DFT results

At the r²SCAN+rVV10 shifted to the HSE06 gap level, C3H7N2O4PS (P2_1/c) shows a long-wavelength refractive index of 1.66, an ion-clamped dielectric constant of 2.77, a n(589 nm) of 1.69, a long-wavelength refractive-index anisotropy of 0.247, a birefringence Δn at 589 nm of 0.276 and an Abbe value of 31.